Simulation summary

Crystal, Symmetry, System, Functional, Bulk modulus [GPa], observed
Ruddlesden–Popper Rb₂La₂Ti₃O₁₀, -, -, r2SCAN+rVV10, 113, -
PbSi₄C₅, I4̄, -, GFN1-xTB (tight binding), 185, -
Ta₂MoN₃, P6̄, -, r2SCAN meta-GGA, 311, -
Li₂Zr₃Ge₃, P6₃/mcm, without spin polarization, r2SCAN meta-GGA, 89, -
L12 PdCu₃, Pm3̄m, -, DFT (PBEsol), 177, -
In2AlAs3, P3m1, -, DFT (PBEsol), 61, -
CaAuAs, I4₁md, -, r2SCAN meta-GGA, 69, -
K₄ZnP₂, R3̄m, -, PET-OMAD-S (machine-learned potential), 18, -
Hf₃In, R3m, -, r2SCAN meta-GGA, 104, -
Hf₃AlB₈, P6/mmm, -, DFT (PBEsol), 249, -
B2 IrGa, -, -, PET-OMAD-S (machine-learned potential), 220, -
Mg₄Ag₄SbAs₃, P4̄3m, -, DFT (PBEsol), 73, -
LiCrTi₂O₆, R3, -, r2SCAN meta-GGA, 161, -
Heusler Co2FeGe, Fm-3m, -, r2SCAN meta-GGA, 212, -
SrCuP, P6₃/mmc, -, PET-OMAD-S (machine-learned potential), 68, -
VSb, Cmcm, -, r2SCAN meta-GGA, 88, -
wurtzite SiGe, -, -, DFT (PBEsol), 81, -
zinc-blende ZnS, F-43m, -, DFT (PBEsol), 80, bulk modulus = 76.6 GPa (β)
KAg₃Cl₄, Pm3̄m, -, DFT (PBEsol), 43, -
ScGaN₂, P3m1, (0001) plane strained biaxially by +2%, DFT (PBEsol), 140, -
NaMgAs, P4/nmm, -, PET-OMAD-S (machine-learned potential), 32, -
Ti₃ZnC, Pm3̄m, -, r2SCAN meta-GGA, 160, -
Rb₂GeTeO₆, P3̄1c, -, r2SCAN+rVV10, 79, -
NbP2, I4/mmm, -, DFT (PBEsol), 183, -